Calculated properties

CaZnGe (No. 194), CB electrons
functional: HSE06 + SOC
thermopower at 600 K for a doping level of 1e+18 cm⁻³: -33 μV K⁻¹
thermopower at 600 K for a doping level of 1e+19 cm⁻³: -39 μV K⁻¹
thermopower at 600 K for a doping level of 1e+20 cm⁻³: -83 μV K⁻¹
thermopower at 600 K for a doping level of 1e+21 cm⁻³: -123 μV K⁻¹

Au₂O₃ (No. 43), valence-band holes
functional: HSE06 + SOC
thermopower at 600 K for a doping level of 1e+18 cm⁻³: 764 μV K⁻¹
thermopower at 600 K for a doping level of 1e+19 cm⁻³: 566 μV K⁻¹
thermopower at 600 K for a doping level of 1e+20 cm⁻³: 369 μV K⁻¹
thermopower at 600 K for a doping level of 1e+21 cm⁻³: 182 μV K⁻¹

La₄N₂Se₂S (No. 12), CB electrons
functional: r2SCAN + SOC
remark: The undoped crystal's own electrons and holes change the coefficient by 10 μV/K or more up to 10¹⁸ per cm³ at 900 K, and the second set's often at heavier doping and lower temperature too. Those values hang on the gap, and on giving electrons and holes the same relaxation time. r2SCAN usually makes a gap too narrow. HSE06 gives these bands a gap of 1.62 eV
thermopower at 600 K for a doping level of 1e+18 cm⁻³: -638 μV K⁻¹
thermopower at 600 K for a doping level of 1e+19 cm⁻³: -440 μV K⁻¹
thermopower at 600 K for a doping level of 1e+20 cm⁻³: -243 μV K⁻¹
thermopower at 600 K for a doping level of 1e+21 cm⁻³: -69 μV K⁻¹

La₂MgO₄ (No. 139), CB electrons
functional: r2SCAN + SOC
thermopower at 600 K for a doping level of 1e+18 cm⁻³: -513 μV K⁻¹
thermopower at 600 K for a doping level of 1e+19 cm⁻³: -317 μV K⁻¹
thermopower at 600 K for a doping level of 1e+20 cm⁻³: -138 μV K⁻¹

tetragonal SiS₂ (No. 122), valence-band holes
functional: HSE06 + SOC
thermopower at 600 K for a doping level of 1e+18 cm⁻³: 754 μV K⁻¹
thermopower at 600 K for a doping level of 1e+19 cm⁻³: 556 μV K⁻¹
thermopower at 600 K for a doping level of 1e+20 cm⁻³: 360 μV K⁻¹
thermopower at 600 K for a doping level of 1e+21 cm⁻³: 183 μV K⁻¹

MgCd₄Se₅ (No. 82), valence-band holes
functional: HSE06 + SOC
thermopower at 600 K for a doping level of 1e+18 cm⁻³: 622 μV K⁻¹
thermopower at 600 K for a doping level of 1e+19 cm⁻³: 425 μV K⁻¹
thermopower at 600 K for a doping level of 1e+20 cm⁻³: 235 μV K⁻¹
thermopower at 600 K for a doping level of 1e+21 cm⁻³: 93 μV K⁻¹

Dy₂CdGe₂ (No. 127), CB electrons
functional: r2SCAN + SOC
remark: The undoped crystal's own electrons and holes change the coefficient by 10 μV/K or more up to 10²¹ per cm³ at 300 K, up to 10²¹ at 600 K and up to 10²¹ at 900 K, and the second set's often at heavier doping and lower temperature too. Those values, of which some even have their sign reversed, hang on the overlap, and on giving electrons and holes the same relaxation time. r2SCAN can close a real gap. In the DFT code and without spin-orbit coupling, HSE06 gives these bands no gap
thermopower at 600 K for a doping level of 1e+18 cm⁻³: 2 μV K⁻¹
thermopower at 600 K for a doping level of 1e+19 cm⁻³: 2 μV K⁻¹
thermopower at 600 K for a doping level of 1e+20 cm⁻³: 2 μV K⁻¹
thermopower at 600 K for a doping level of 1e+21 cm⁻³: 4 μV K⁻¹

ZnC₂O₄N₄H₆ (No. 7), valence-band holes
functional: HSE06 + SOC
thermopower at 600 K for a doping level of 1e+18 cm⁻³: 764 μV K⁻¹
thermopower at 600 K for a doping level of 1e+19 cm⁻³: 566 μV K⁻¹
thermopower at 600 K for a doping level of 1e+20 cm⁻³: 370 μV K⁻¹
thermopower at 600 K for a doping level of 1e+21 cm⁻³: 182 μV K⁻¹

AgCuO₂ (No. 12), valence-band holes
functional: r2SCAN + SOC
remark: The undoped crystal's own electrons and holes change the coefficient by 10 μV/K or more up to 10²⁰ per cm³ at 300 K, up to 10²¹ at 600 K and up to 10²¹ at 900 K, and the second set's often at heavier doping and lower temperature too. Those values, of which some even have their sign reversed, hang on the overlap, and on giving electrons and holes the same relaxation time. r2SCAN can close a real gap. HSE06 gives these bands a gap of 0.83 eV
thermopower at 600 K for a doping level of 1e+18 cm⁻³: -20 μV K⁻¹
thermopower at 600 K for a doping level of 1e+19 cm⁻³: -19 μV K⁻¹
thermopower at 600 K for a doping level of 1e+20 cm⁻³: -5 μV K⁻¹
thermopower at 600 K for a doping level of 1e+21 cm⁻³: 82 μV K⁻¹

NaLa₂(CO₃)₃F (No. 187), valence-band holes
functional: r2SCAN + SOC
thermopower at 600 K for a doping level of 1e+18 cm⁻³: 671 μV K⁻¹
thermopower at 600 K for a doping level of 1e+19 cm⁻³: 473 μV K⁻¹
thermopower at 600 K for a doping level of 1e+20 cm⁻³: 275 μV K⁻¹
thermopower at 600 K for a doping level of 1e+21 cm⁻³: 86 μV K⁻¹

InSbTe₃ (No. 11), valence-band holes
functional: HSE06 + SOC
thermopower at 600 K for a doping level of 1e+18 cm⁻³: -19 μV K⁻¹
thermopower at 600 K for a doping level of 1e+19 cm⁻³: -14 μV K⁻¹
thermopower at 600 K for a doping level of 1e+20 cm⁻³: 37 μV K⁻¹
thermopower at 600 K for a doping level of 1e+21 cm⁻³: 70 μV K⁻¹

Tl₂HgGeTe₄ (No. 121), CB electrons
functional: HSE06 + SOC
thermopower at 600 K for a doping level of 1e+18 cm⁻³: -301 μV K⁻¹
thermopower at 600 K for a doping level of 1e+19 cm⁻³: -278 μV K⁻¹
thermopower at 600 K for a doping level of 1e+20 cm⁻³: -131 μV K⁻¹
thermopower at 600 K for a doping level of 1e+21 cm⁻³: -57 μV K⁻¹

Ba3ZnPtO6 (R-3c), electrons
functional: r2SCAN + SOC
remark: The electrons are so heavy that they may hop rather than move in bands, which the calculation assumes
thermopower at 600 K for a doping level of 1e+18 cm⁻³: -836 μV K⁻¹
thermopower at 600 K for a doping level of 1e+19 cm⁻³: -638 μV K⁻¹
thermopower at 600 K for a doping level of 1e+20 cm⁻³: -440 μV K⁻¹
thermopower at 600 K for a doping level of 1e+21 cm⁻³: -242 μV K⁻¹

delafossite CuInO2 (R-3m), electrons
functional: r2SCAN + SOC
remark: The undoped crystal's own electrons and holes change the coefficient by 10 μV/K or more up to 10¹⁸ per cm³ at 600 K and up to 10¹⁹ at 900 K, and the second set's often at heavier doping and lower temperature too. Those values hang on the gap, and on giving electrons and holes the same relaxation time. r2SCAN usually makes a gap too narrow. HSE06 gives these bands a gap of 1.68 eV
thermopower at 600 K for a doping level of 1e+18 cm⁻³: -452 μV K⁻¹
thermopower at 600 K for a doping level of 1e+19 cm⁻³: -301 μV K⁻¹
thermopower at 600 K for a doping level of 1e+20 cm⁻³: -126 μV K⁻¹

Sr6TeSe2S3 (C2/m), electrons
functional: HSE06 + SOC
thermopower at 600 K for a doping level of 1e+18 cm⁻³: -579 μV K⁻¹
thermopower at 600 K for a doping level of 1e+19 cm⁻³: -381 μV K⁻¹
thermopower at 600 K for a doping level of 1e+20 cm⁻³: -193 μV K⁻¹
thermopower at 600 K for a doping level of 1e+21 cm⁻³: -53 μV K⁻¹

Li₂CaHfF₈ (No. 82), valence-band holes
functional: HSE06 + SOC
remark: The holes are so heavy that they may hop rather than move in bands, which the calculation assumes
thermopower at 600 K for a doping level of 1e+18 cm⁻³: 880 μV K⁻¹
thermopower at 600 K for a doping level of 1e+19 cm⁻³: 681 μV K⁻¹
thermopower at 600 K for a doping level of 1e+20 cm⁻³: 483 μV K⁻¹
thermopower at 600 K for a doping level of 1e+21 cm⁻³: 283 μV K⁻¹

ZnMoN₂ (No. 186), CB electrons
functional: r2SCAN + SOC
remark: The undoped crystal's own electrons and holes change the coefficient by 10 μV/K or more up to 10¹⁹ per cm³ at 300 K, up to 10²⁰ at 600 K and up to 10²⁰ at 900 K, and the second set's often at heavier doping and lower temperature too. Those values hang on the gap, and on giving electrons and holes the same relaxation time. r2SCAN usually makes a gap too narrow. HSE06 gives these bands a gap of 0.53 eV
thermopower at 600 K for a doping level of 1e+18 cm⁻³: -100 μV K⁻¹
thermopower at 600 K for a doping level of 1e+19 cm⁻³: -130 μV K⁻¹
thermopower at 600 K for a doping level of 1e+20 cm⁻³: -214 μV K⁻¹
thermopower at 600 K for a doping level of 1e+21 cm⁻³: -98 μV K⁻¹

ScTiSbO₆ (No. 163), valence-band holes
functional: r2SCAN + SOC
thermopower at 600 K for a doping level of 1e+18 cm⁻³: 845 μV K⁻¹
thermopower at 600 K for a doping level of 1e+19 cm⁻³: 647 μV K⁻¹
thermopower at 600 K for a doping level of 1e+20 cm⁻³: 449 μV K⁻¹
thermopower at 600 K for a doping level of 1e+21 cm⁻³: 253 μV K⁻¹

LiAlCl₄ (No. 14), valence-band holes
functional: HSE06 + SOC
remark: The holes are so heavy that they may hop rather than move in bands, which the calculation assumes
thermopower at 600 K for a doping level of 1e+18 cm⁻³: 831 μV K⁻¹
thermopower at 600 K for a doping level of 1e+19 cm⁻³: 633 μV K⁻¹
thermopower at 600 K for a doping level of 1e+20 cm⁻³: 434 μV K⁻¹
thermopower at 600 K for a doping level of 1e+21 cm⁻³: 236 μV K⁻¹

CaB₂S₄ (No. 66), CB electrons
functional: HSE06 + SOC
thermopower at 600 K for a doping level of 1e+18 cm⁻³: -515 μV K⁻¹
thermopower at 600 K for a doping level of 1e+19 cm⁻³: -319 μV K⁻¹
thermopower at 600 K for a doping level of 1e+20 cm⁻³: -140 μV K⁻¹

monoclinic SrC₂, CB electrons
functional: HSE06 + SOC
thermopower at 600 K for a doping level of 1e+18 cm⁻³: -514 μV K⁻¹
thermopower at 600 K for a doping level of 1e+19 cm⁻³: -318 μV K⁻¹
thermopower at 600 K for a doping level of 1e+20 cm⁻³: -139 μV K⁻¹

ZnSb₂ (No. 14), CB electrons
functional: HSE06 + SOC
thermopower at 600 K for a doping level of 1e+18 cm⁻³: -554 μV K⁻¹
thermopower at 600 K for a doping level of 1e+19 cm⁻³: -363 μV K⁻¹
thermopower at 600 K for a doping level of 1e+20 cm⁻³: -196 μV K⁻¹
thermopower at 600 K for a doping level of 1e+21 cm⁻³: -54 μV K⁻¹

Cd₄ZnO₅ (No. 79), valence-band holes
functional: r2SCAN + SOC
remark: The undoped crystal's own electrons and holes change the coefficient by 10 μV/K or more up to 10¹⁹ per cm³ at 300 K, up to 10²⁰ at 600 K and up to 10²⁰ at 900 K, and the second set's often at heavier doping and lower temperature too. Those values, of which some even have their sign reversed, hang on the gap, and on giving electrons and holes the same relaxation time. r2SCAN usually makes a gap too narrow. HSE06 gives these bands a gap of 1.05 eV
thermopower at 600 K for a doping level of 1e+18 cm⁻³: -83 μV K⁻¹
thermopower at 600 K for a doping level of 1e+19 cm⁻³: 19 μV K⁻¹
thermopower at 600 K for a doping level of 1e+20 cm⁻³: 381 μV K⁻¹
thermopower at 600 K for a doping level of 1e+21 cm⁻³: 237 μV K⁻¹